Computed values

formula & symmetry & case & theory & lattice thermal conductivity within one 100 nm grain (a) [W/(m K)] & lattice thermal conductivity within one 100 nm grain (b) [W/(m K)] & lattice thermal conductivity within one 100 nm grain (c) [W/(m K)] \\
\hline
Sr2GeO4 & Fddd & at 300 K & DFT-r2SCAN & 3.3 & 3.8 & 3.5 \\